La3Os (Pnma, orthorhombic) | r²SCAN | unit cell volume: 501.8 Å³ | number of formula units Z: 4 | volume per atom: 31.36 Å³
Sr2Pd3AgZn4 (P-4m2, tetragonal) | r²SCAN | unit cell volume (Z = 1): 201.2 Å³
HfWO5 (Pmn2_1, orthorhombic) | GGA-PBE | unit cell volume (14 atoms): 200.3 Å³ | volume per atom: 14.31 Å³
GaAlN2 (Cm, monoclinic) | GGA-PBE | unit cell volume: 179.4 Å³ | number of formula units Z: 4
Ti2IrO6 (P4_2/mnm, tetragonal) | r²SCAN | unit cell volume: 190.1 Å³ | number of atoms in the cell: 18
KSnAs (P6_3mc, hexagonal) | r²SCAN | unit cell volume: 191.9 Å³ | number of formula units Z: 2
CsRb3Cd4O2Se4 (P1) | SevenNet-0 (machine-learned potential) | unit cell volume: 414.9 Å³ | number of formula units Z: 1
La2Al3In (Pmm2, orthorhombic) | DFT-LDA | unit cell volume (6 atoms): 142.5 Å³
In3GaS6 (R3, rhombohedral) | GGA-PBEsol | unit cell volume (hexagonal axes): 626.6 Å³ | number of formula units Z: 3 | volume per atom: 20.89 Å³
trigonal Se | revPBE+D3(BJ) | unit cell volume: 69.80 Å³ | number of atoms in the cell: 3 | volume per atom: 23.27 Å³
NbVInC (P6_3mc, hexagonal) | r²SCAN | unit cell volume (Z = 2): 116.6 Å³
perovskite LaTiO3 (Pnma, orthorhombic) | PET-OMAD-S (machine-learned potential) | unit cell volume: 246.3 Å³ | number of formula units Z: 4
NaLiNi4O6 (P-3m1) | GGA-PBE | unit cell volume: 112.0 Å³ | number of formula units Z: 1
Sr2CuO2(CO3) (P-42_1m, tetragonal) | r²SCAN | unit cell volume: 229.1 Å³ | number of formula units Z: 2 | volume per atom: 12.73 Å³
Fe (Fm-3m, cubic) | GGA-PBE (remark: doubtful) | unit cell volume (4 atoms): 41.10 Å³ | volume per atom: 10.27 Å³
Zr2Sn3O10 (Cmmm, orthorhombic) | GGA-PBE | unit cell volume (Z = 4): 769.3 Å³
Na2MnSnI6 (R3) | GGA-PBEsol | unit cell volume (hexagonal axes): 1076 Å³ | number of formula units Z: 3
A15 Nb3Si (Pm-3n) | HSE | unit cell volume: 131.1 Å³ | number of formula units Z: 2
NpAl2Ge (P4/mmm, tetragonal) | r²SCAN | unit cell volume (4 atoms): 76.96 Å³ | volume per atom: 19.24 Å³
Zr6NiSb2 (P-62m, hexagonal) | r²SCAN | unit cell volume: 192.2 Å³ | number of atoms in the cell: 9
ZnCd5S4Te2 (P1, triclinic) | GGA-PBEsol | unit cell volume: 317.3 Å³ | number of atoms in the cell: 12
ZrGe2SiO8 (Imm2, orthorhombic) | r²SCAN | unit cell volume (Z = 4): 470.0 Å³
Pt3SeS5 (P3m1, trigonal) | rev-vdW-DF2 | unit cell volume: 167.0 Å³ | number of atoms in the cell: 9
PaOI2 (R3m, rhombohedral) | r²SCAN+rVV10 | unit cell volume (hexagonal axes, Z = 3): 325.3 Å³